Calculated properties

According to r²SCAN, a substitutional molybdenum impurity at the titanium site (Mo$_{\mathrm{Ti}}$) in C54 titanium disilicide (space group #70) (substituted fraction x = 1/12) has an average DOS within approximately ±0.4 eV of the Fermi level of 0.299 states/eV per atom.